Within DFT-r2SCAN, rhombohedral Cr3CoMg2S8 (R-3m, no. 166) (T = 600 K) is found to have a lattice thermal conductivity κ_L in the a direction of 9.2 W/m·K, a lattice contribution to the b-axis thermal conductivity of 9.2 W/m·K and a c-axis lattice thermal conductivity of 9.4 W/m·K.
Ba2YS3 (C2/m) (at 300 K) was studied in r²SCAN+rVV10 (remark: metallic, and in good metals electrons carry most of the heat; the lattice part leaves out scattering by electrons, so may be too high), where its lattice thermal conductivity κ_L in the a direction equals 6.5 W/m·K, its lattice contribution to the b-axis thermal conductivity equals 5.9 W/m·K and its c-axis lattice thermal conductivity equals 6.0 W/m·K.
tetragonal RhGaCoO4 (P4122, no. 91) (T = 600 K) was studied in r²SCAN+U, where its lattice thermal conductivity κ_L in the a direction equals 14 W/m·K, its lattice contribution to the b-axis thermal conductivity equals 14 W/m·K and its c-axis lattice thermal conductivity equals 15 W/m·K.
orthorhombic Al2BaSe2S2 (Cccm, no. 66) (T = 300 K) was studied in r²SCAN+rVV10, where its lattice thermal conductivity κ_L in the a direction equals 4.0 W/m·K, its lattice contribution to the b-axis thermal conductivity equals 2.4 W/m·K and its c-axis lattice thermal conductivity equals 1.8 W/m·K.
Experimentally, Al2SiO4F2 (Pnma) has a thermal conductivity of 23.4 W/(m K) (topaz, 273 K, natural mineral) and a thermal conductivity of 17.7 W/(m K) (topaz, along c). fluor-topaz (Al2SiO4F2) (T = 300 K) was studied in DFT-r2SCAN, where its lattice thermal conductivity κ_L in the a direction equals 26 W/m·K, its lattice contribution to the b-axis thermal conductivity equals 23 W/m·K and its c-axis lattice thermal conductivity equals 25 W/m·K.
hexagonal ZnLiSb (P63mc, no. 186) (T = 300 K) was studied in DFT-r2SCAN, where its lattice thermal conductivity κ_L in the a direction equals 2.0 W/m·K, its lattice contribution to the b-axis thermal conductivity equals 2.0 W/m·K and its c-axis lattice thermal conductivity equals 2.4 W/m·K.
Within DFT-r2SCAN, 2H-NbLiS2 (T = 600 K) is found to have a lattice thermal conductivity κ_L in the a direction of 8.6 W/m·K, a lattice contribution to the b-axis thermal conductivity of 8.6 W/m·K and a c-axis lattice thermal conductivity of 1.3 W/m·K.
cubic Sc5CuSe8 (F-43m, no. 216) (T = 600 K) was studied in DFT-r2SCAN, where its lattice component of thermal conductivity (κ_l) equals 1.8 W/m·K, its isotopically pure lattice thermal conductivity equals 1.8 W/m·K, its lattice thermal conductivity at a grain size of 100 nm equals 1.3 W/m·K, its thermal diffusivity of the lattice equals 1.1 mm²/s, its C_V/V equals 1.68 MJ/(m³ K) and its heat-capacity-weighted mean anharmonic linewidth relative to frequency (%) equals 4.5.
Within DFT-r2SCAN, trigonal AlGaCu2O4 (P-3m1, no. 164) (T = 300 K) is found to have a lattice thermal conductivity κ_L in the a direction of 33 W/m·K, a lattice contribution to the b-axis thermal conductivity of 33 W/m·K and a c-axis lattice thermal conductivity of 52 W/m·K.
trigonal V4SrBaN8 (P-31m, no. 162) (T = 300 K) was studied in DFT-r2SCAN, where its lattice thermal conductivity κ_L in the a direction equals 7.0 W/m·K, its lattice contribution to the b-axis thermal conductivity equals 7.0 W/m·K and its c-axis lattice thermal conductivity equals 2.6 W/m·K.
Within r²SCAN+rVV10, ThOTe (P4/nmm) (at 300 K) is found to have a lattice thermal conductivity κ_L in the a direction of 6.8 W/m·K, a lattice contribution to the b-axis thermal conductivity of 6.8 W/m·K and a c-axis lattice thermal conductivity of 2.4 W/m·K.
Within DFT-r2SCAN, rhombohedral Cr2S3 (T = 600 K) is found to have a lattice component of thermal conductivity (κ_l) of 7.1 W/m·K, an isotopically pure lattice thermal conductivity of 7.1 W/m·K, a lattice thermal conductivity at a grain size of 100 nm of 4.9 W/m·K, a thermal diffusivity of the lattice of 3.1 mm²/s, a C_V/V of 2.32 MJ/(m³ K) and a heat-capacity-weighted mean anharmonic linewidth relative to frequency (%) of 1.3.
Within DFT-r2SCAN, monoclinic SiP2O7 (T = 300 K) is found to have a lattice thermal conductivity κ_L in the a direction of 9.3 W/m·K, a lattice contribution to the b-axis thermal conductivity of 5.5 W/m·K and a c-axis lattice thermal conductivity of 8.0 W/m·K.
Ba2SrCaSe4 (P2/m) (at 600 K) was studied in r²SCAN+rVV10, where its lattice thermal conductivity κ_L in the a direction equals 2.2 W/m·K, its lattice contribution to the b-axis thermal conductivity equals 2.5 W/m·K and its c-axis lattice thermal conductivity equals 2.2 W/m·K.
orthorhombic HfGeS3 (Pnma, no. 62) (T = 300 K) was studied in r²SCAN+rVV10, where its lattice thermal conductivity κ_L in the a direction equals 1.1 W/m·K, its lattice contribution to the b-axis thermal conductivity equals 9.5 W/m·K and its c-axis lattice thermal conductivity equals 0.78 W/m·K.
orthorhombic UNiO4 (Imma, no. 74) (T = 600 K) was studied in r²SCAN+U, where its lattice thermal conductivity κ_L in the a direction equals 3.9 W/m·K, its lattice contribution to the b-axis thermal conductivity equals 3.6 W/m·K and its c-axis lattice thermal conductivity equals 2.9 W/m·K.
InSbO4 (Cmmm) (at 600 K) was studied in DFT-r2SCAN, where its lattice thermal conductivity κ_L in the a direction equals 16 W/m·K, its lattice contribution to the b-axis thermal conductivity equals 7.8 W/m·K and its c-axis lattice thermal conductivity equals 20 W/m·K.
tetragonal SnMnAg2S4 (I-4, no. 82) (T = 300 K) was studied in DFT-r2SCAN, where its lattice thermal conductivity κ_L in the a direction equals 0.81 W/m·K, its lattice contribution to the b-axis thermal conductivity equals 0.81 W/m·K and its c-axis lattice thermal conductivity equals 0.72 W/m·K.
orthorhombic Ga5P3Te3 (Pmm2, no. 25) (T = 300 K) was studied in r²SCAN+rVV10, where its lattice component of thermal conductivity (κ_l) equals 7.8 W/m·K, its isotopically pure lattice thermal conductivity equals 8.2 W/m·K, its lattice thermal conductivity at a grain size of 100 nm equals 4.7 W/m·K, its thermal diffusivity of the lattice equals 5.0 mm²/s, its C_V/V equals 1.55 MJ/(m³ K) and its heat-capacity-weighted mean anharmonic linewidth relative to frequency (%) equals 0.69.
Within r²SCAN+rVV10, triclinic P2TeO7 (P-1, no. 2) (T = 300 K) is found to have a lattice component of thermal conductivity (κ_l) of 2.2 W/m·K, an isotopically pure lattice thermal conductivity of 2.2 W/m·K, a lattice thermal conductivity at a grain size of 100 nm of 1.9 W/m·K, a thermal diffusivity of the lattice of 1.1 mm²/s, a C_V/V of 2.06 MJ/(m³ K) and a heat-capacity-weighted mean anharmonic linewidth relative to frequency (%) of 2.8.
Within r²SCAN+U, trigonal PtFeBiO6 (P-31c, no. 163) (T = 300 K) is found to have a lattice component of thermal conductivity (κ_l) of 13 W/m·K, an isotopically pure lattice thermal conductivity of 13 W/m·K, a lattice thermal conductivity at a grain size of 100 nm of 7.2 W/m·K, a thermal diffusivity of the lattice of 4.6 mm²/s, a C_V/V of 2.75 MJ/(m³ K) and a heat-capacity-weighted mean anharmonic linewidth relative to frequency (%) of 1.2.
rhombohedral Nb3TiO6 (R-3, no. 148) (T = 600 K) was studied in r²SCAN+U, where its lattice component of thermal conductivity (κ_l) equals 5.6 W/m·K, its isotopically pure lattice thermal conductivity equals 5.6 W/m·K, its lattice thermal conductivity at a grain size of 100 nm equals 3.7 W/m·K, its thermal diffusivity of the lattice equals 1.9 mm²/s, its C_V/V equals 2.93 MJ/(m³ K) and its heat-capacity-weighted mean anharmonic linewidth relative to frequency (%) equals 2.6.
tetragonal BiGaCo2Nb2 (I-42d, no. 122) (T = 600 K) was studied in DFT-r2SCAN, where its lattice component of thermal conductivity (κ_l) equals 6.0 W/m·K, its isotopically pure lattice thermal conductivity equals 6.0 W/m·K, its lattice thermal conductivity at a grain size of 100 nm equals 4.3 W/m·K, its thermal diffusivity of the lattice equals 2.5 mm²/s, its C_V/V equals 2.40 MJ/(m³ K) and its heat-capacity-weighted mean anharmonic linewidth relative to frequency (%) equals 1.2.
Within DFT-r2SCAN, trigonal BeZnSe2 (P3m1, no. 156) (T = 600 K) is found to have a lattice thermal conductivity κ_L in the a direction of 11 W/m·K, a lattice contribution to the b-axis thermal conductivity of 11 W/m·K and a c-axis lattice thermal conductivity of 8.1 W/m·K.